We ran HSE06 on Cu2ZnSnS2TeSe (Cm) and found that its cell volume (Z = 2) is 368.4 Å³.

When ScMgHf (P4/nmm) is calculated with r2SCAN, the cell volume is 137.8 Å³ and the number of formula units Z is 2.

When yttrium cobalt manganese oxide (YCoMnO5) (Pbam) is calculated with r²SCAN+U, the cell volume is 343.4 Å³ and the number of atoms in the cell is 32.

When SrReSbBi (I4/mmm) is calculated with MACE-MPA-0 (machine-learned potential) (remark: doubtful: it relaxed to a cell whose proportions differ from the given one's by over 8%), the cell volume (Z = 4) is 449.1 Å³.

When scandium chromium germanide (ScCr2Ge2) (I4/mmm) is calculated with optB88-vdW, the cell volume is 163.1 Å³ and the number of atoms in the cell is 10.

When SiGeO4 (C2221) is calculated with PBE, the cell volume is 367.2 Å³ and the number of atoms in the cell is 24.

We ran PET-OMat-S (machine-learned potential) on In3Co3Ir3Hf2Lu (Imm2) (remark: not the ground state) and found that its cell volume (24 atoms) is 400.1 Å³.

We ran r²SCAN+U on copper palladium fluoride (CuPd3F9) (Cc) and found that its cell volume (Z = 4) is 760.8 Å³.

When orthorhombic chromium vanadate (Cmcm) is calculated with r²SCAN+U, the cell volume (24 atoms) is 276.2 Å³ and the volume per atom is 11.51 Å³.

We ran HSE06 on BaMg4Ge2Si (P4/mmm) and found that its cell volume is 186.2 Å³ and its number of atoms in the cell is 8.

When HgAs2O6 (P-31m) is calculated with PBE, the cell volume (9 atoms) is 108.9 Å³ and the volume per atom is 12.10 Å³.

When lanthanum cerium oxide (La2CeO5) (R-3m) is calculated with r2SCAN, the cell volume (hexagonal axes, 24 atoms) is 367.0 Å³ and the volume per atom is 15.29 Å³.

When Cs10Po4S (I4/m) is calculated with r²SCAN+rVV10, the cell volume (30 atoms) is 1723 Å³.

We ran LDA on BiLiNa3Cs2As (Pm) and found that its cell volume is 260.7 Å³ and its number of atoms in the cell is 8.

We ran PBE on NaCaHSiO4 (P21) and found that its cell volume (Z = 2) is 190.8 Å³ and its volume per atom is 11.92 Å³.

When Sc3NiAl5 (P-62m) is calculated with PBEsol, the cell volume (Z = 1) is 155.6 Å³.